At the PBE level, SnSc2S2Te2 (space group I-4m2) shows a cell volume V (14 atoms) of 375.8 Å³.
At the r²SCAN level, orthorhombic SrFe$_{2}$O$_{4}$ (space group Cmcm, #63) shows a cell volume V (Z = 4) of 318.4 Å³.